r²SCAN+rVV10 run on CdBe3Se4 (space group I-42m, tetragonal) finished: cell volume V = 311.8 Å³, number of formula units Z = 2
GGA-PBEsol run on TlBiSe2 (space group R3m) finished: cell volume V (hexagonal axes, Z = 3) = 349.3 Å³
r²SCAN+rVV10 run on C7H6O5 (space group P21/c, monoclinic) finished: volume of the unit cell = 627.1 Å³, number of atoms in the cell = 72, volume per atom = 8.710 Å³
PBE+U run on TlCrO2F2 (space group P21/m) finished: cell volume V = 199.2 Å³, number of atoms in the cell = 12